{"formula": "Ta2Nb2TiN5", "sg": "C2/m", "xc": "SevenNet-l3i5 (machine-learned potential)", "unit cell volume (Z = 2) [Å³]": 213.8}
{"formula": "Heusler Ni2MnSb", "sg": "Fm-3m", "xc": "r²SCAN", "conventional cell volume (16 atoms) [Å³]": 219.2, "volume per atom [Å³]": 13.70}
{"formula": "NaSrPO4", "sg": "C2/m", "xc": "r2SCAN+rVV10", "volume of the conventional unit cell (28 atoms) [Å³]": 369.0}
{"formula": "Li2CoOS", "sg": "Pmc21", "xc": "r²SCAN", "cell volume [Å³]": 115.7, "number of atoms in the cell": 10}
{"formula": "K3Co5O10", "sg": "C222_1", "xc": "r2SCAN+U+rVV10", "unit cell volume (72 atoms) [Å³]": 851.0}
{"formula": "In2AlSbAs2", "sg": "I-4m2", "xc": "PET-OMat-S (machine-learned potential)", "unit cell volume [Å³]": 354.0, "number of formula units Z": 2}
{"formula": "TlNdMgCl6", "sg": "P-31c", "xc": "r2SCAN+rVV10", "cell volume V [Å³]": 541.3, "number of formula units Z": 2, "volume per atom [Å³]": 30.07}
{"formula": "MoRu2Ni", "sg": "P4/mmm", "xc": "GGA-PBEsol", "volume of the conventional unit cell [Å³]": 52.19, "number of formula units Z": 1, "volume per atom [Å³]": 13.05}
{"formula": "V5Ru4Ni", "sg": "P4/mmm", "xc": "r²SCAN", "volume of the unit cell [Å³]": 130.6, "number of formula units Z": 1}
{"formula": "Cd5Zn2Se7", "sg": "R3m", "xc": "Stillinger-Weber (force field)", "unit cell volume (hexagonal axes) [Å³]": 1098, "number of atoms in the cell": 42}
{"formula": "U2CoC2", "sg": "I4/mmm", "xc": "LDA", "unit-cell volume [Å³]": 130.8, "number of formula units Z": 2}
{"formula": "SnMo2O7", "sg": "P2_1/c", "xc": "r2SCAN+rVV10", "unit cell volume [Å³]": 939.2, "number of atoms in the cell": 80}
{"formula": "AlRh", "sg": "R-3m", "xc": "GGA-PBEsol", "unit-cell volume (hexagonal axes) [Å³]": 78.77, "number of atoms in the cell": 6, "volume per atom [Å³]": 13.13}
{"formula": "In4PAs2Sb", "sg": "Cm", "xc": "GGA-PBE", "unit-cell volume (16 atoms) [Å³]": 493.7}
{"formula": "HfNb2C3", "sg": "Immm", "xc": "r²SCAN", "cell volume (Z = 2) [Å³]": 139.4}
{"formula": "HfZrCN", "sg": "P4/mmm", "xc": "r²SCAN", "conventional cell volume [Å³]": 49.03, "number of atoms in the cell": 4}
{"formula": "SrN3F", "sg": "P21/m", "xc": "r2SCAN+D3(BJ)", "volume of the conventional unit cell (Z = 2) [Å³]": 140.9, "volume per atom [Å³]": 14.09}
{"formula": "Sc2Pt", "sg": "Pnma", "xc": "r²SCAN", "unit cell volume (12 atoms) [Å³]": 244.2, "volume per atom [Å³]": 20.35}
{"formula": "Mn3STe2", "sg": "Imm2", "xc": "r²SCAN", "remark": "not the ground state", "conventional cell volume [Å³]": 344.6, "number of formula units Z": 2}
{"formula": "PrCoH", "sg": "I4_1/amd", "xc": "r²SCAN", "unit-cell volume [Å³]": 412.8, "number of formula units Z": 8, "volume per atom [Å³]": 17.20}
{"formula": "CdZn3Se4", "sg": "P-43m", "xc": "GGA-PBEsol", "unit-cell volume [Å³]": 189.6, "number of atoms in the cell": 8}
{"formula": "Mo2AlNi", "sg": "Cmmm", "xc": "MACE-MPA-0 (machine-learned potential)", "unit cell volume (8 atoms) [Å³]": 113.6}
{"formula": "LiRhTl2", "sg": "Cmcm", "xc": "r²SCAN", "conventional cell volume [Å³]": 319.8, "number of atoms in the cell": 16}
{"formula": "MgSnO3", "sg": "Cmcm", "xc": "rigid-ion Morse (force field)", "cell volume V (Z = 4) [Å³]": 219.8}